DFT results

With r²SCAN, we obtain for ZrTiCN [R3m, #160] an electrons per atom (filled shells, Zr 4d) of 2.6, a band centre from the Fermi level (filled shells, Zr 4d) of -4.16 eV, an electrons per atom (filled shells, Ti 3d) of 2.5, a band centre from the Fermi level (filled shells, Ti 3d) of -3.61 eV, an electrons per atom (filled shells, C 2p) of 3.4 and a band centre from the Fermi level (filled shells, C 2p) of -3.47 eV. Calculations on LaPd2SnP [P4/nmm, #129] with r²SCAN yield an electrons per atom (filled shells, Sn 5s) of 1.4, a band centre from the Fermi level (filled shells, Sn 5s) of -7.74 eV, an electrons per atom (filled shells, Sn 5p) of 2.7, a band centre from the Fermi level (filled shells, Sn 5p) of -3.45 eV, an electrons per atom (filled shells, P 3p) of 3.7 and a band centre from the Fermi level (filled shells, P 3p) of -3.73 eV. Calculations on Ag2Ga4Al3 [P-1] with r²SCAN yield an electrons per atom (filled shells, Al 3p) of 2.0 and a band centre from the Fermi level (filled shells, Al 3p) of -4.30 eV. Calculations on Ba3CaSb2O6 [P-3m1, #164] with r²SCAN yield an electrons per atom (filled shells, Ba 5p) of 5.9, a band centre from the Fermi level (filled shells, Ba 5p) of -13.72 eV, an electrons per atom (filled shells, Sb 5s) of 1.3, a band centre from the Fermi level (filled shells, Sb 5s) of -9.07 eV, an electrons per atom (filled shells, Sb 5p) of 2.2 and a band centre from the Fermi level (filled shells, Sb 5p) of -4.47 eV. Calculations on K2Cu2ThTe4 [C2/m, #12] with r²SCAN+rVV10 yield an electrons per atom (filled shells, K 3p) of 6.0, a band centre from the valence band top (filled shells, K 3p) of -14.71 eV, an electrons per atom (filled shells, Cu 3d) of 9.8, a band centre from the valence band top (filled shells, Cu 3d) of -2.22 eV, an electrons per atom (filled shells, Th 6d) of 2.5 and an electrons per atom (filled shells, Th 5f) of 0.6. Calculations on IrPd3Ge2 [Ibam, #72] with r²SCAN yield an electrons per atom (filled shells, Ge 4p) of 2.7 and a band centre from the Fermi level (filled shells, Ge 4p) of -4.04 eV. Calculations on Ba2Pt7Ga12 [P-6, #174] with r²SCAN yield an electrons per atom (filled shells, Ga 4p) of 2.1 and a band centre from the Fermi level (filled shells, Ga 4p) of -4.00 eV. Calculations on ZnRhSnS4 [Imma] with r²SCAN yield an electrons per atom (filled shells, Sn 5p) of 1.9, an electrons per atom (filled shells, S 3p) of 4.7 and a band centre from the Fermi level (filled shells, S 3p) of -4.68 eV. Calculations on ordered Ag2Te0.75Se0.25 [P1, #1] with r²SCAN yield an electrons per atom (filled shells, Se 4p) of 4.8 and a band centre from the valence band top (filled shells, Se 4p) of -3.29 eV. With r²SCAN+U+rVV10, we obtain for Cs2CaMnI6 [P-3m1, #164] an electrons per atom (filled shells, Cs 5p) of 6.0, a band centre from the valence band top (filled shells, Cs 5p) of -7.73 eV, an electrons per atom (filled shells, Mn 3d) of 5.3, a band centre from the valence band top (filled shells, Mn 3d) of -3.78 eV, an electrons per atom (filled shells, I 5p) of 5.7 and a band centre from the valence band top (filled shells, I 5p) of -1.50 eV. Calculations on Zr3Au2Al [P4/mmm, #123] with r²SCAN yield an electrons per atom (filled shells, Zr 4d) of 3.2, a band centre from the Fermi level (filled shells, Zr 4d) of -1.91 eV, an electrons per atom (filled shells, Au 5d) of 9.5, a band centre from the Fermi level (filled shells, Au 5d) of -5.11 eV, an electrons per atom (filled shells, Al 3p) of 2.3 and a band centre from the Fermi level (filled shells, Al 3p) of -2.60 eV. Calculations on Sr2UO2N2 [I4/mmm] with r²SCAN yield an electrons per atom (filled shells, U 6d) of 2.0, a band centre from the valence band top (filled shells, U 6d) of -3.80 eV, an electrons per atom (filled shells, U 5f) of 2.7, a band centre from the valence band top (filled shells, U 5f) of -2.22 eV, an electrons per atom (filled shells, O 2p) of 5.0 and a band centre from the valence band top (filled shells, O 2p) of -3.03 eV.